DFT results

crystal & symmetry & method & states at Fermi level with spin-orbit coupling [per eV per atom] \\
\hline
Y2PtAu & Fm-3m & DFT-r2SCAN & 0.59 \\
YAu2In3 & Pmc21 & DFT-r2SCAN & 0.37 \\